Crystal & Space group & System & Functional & Result \\
\hline
orthorhombic black phosphorus & - & substitutional Se impurity & r2SCAN+rVV10 with HSE06 band edges & unpaired electrons (charge +1) 0.00; unpaired electrons (charge 0) 1 \\
Ag4AuBr5 & R3m & - & hybrid DFT (HSE06) & calculated least direct gap 1.17 eV; calculated band gap with spin-orbit coupling 0.93 eV; calculated least direct gap with spin-orbit coupling 0.93 eV \\
VNi15Sn4 & P4/mmm & - & DFT (r2SCAN) & shear modulus 93 GPa; Young's modulus 241 GPa \\
Ba5Sb2OTe & P4/mmm & - & DFT (PBEsol) & volume 37 Å³ per atom \\
CaPd2B & P6_222 & - & DFT (r2SCAN) & states at the Fermi level 0.49 per eV per atom \\
cubic FeNi3(110)/trigonal ZrTe2(0001) interface & - & - & r2SCAN+rVV10 & work of separation 1.72 J/m²; shortest distance across 2.50 Å; contact potential -0.59 eV \\
Ti4CoAl3 & Cm & (001) biaxial strain, ε = +0.5% & hybrid DFT (HSE06) & volume 15 Å³ per atom \\
cubic MgAl2O4(100)/tetragonal Ba2SnO4(001) interface & - & - & r2SCAN+rVV10 & shortest distance across 1.81 Å \\